rVV10 predicts that Re2S5SeTa in P3m1 has a density of states within about 0.2 eV of the Fermi level of 0.844 states/eV per atom, a spin polarisation near the Fermi level of 15.09 %, a shear modulus (Hill average) of 15.13 GPa, a Young's modulus (Hill average) of 41.24 GPa, an elastic constant C11 of 93.42 GPa and an elastic constant C12 of 70.93 GPa.
PET-OMat-S (machine-learned potential) gives PS2Sc4Se in P2/m a bulk modulus of 91 GPa.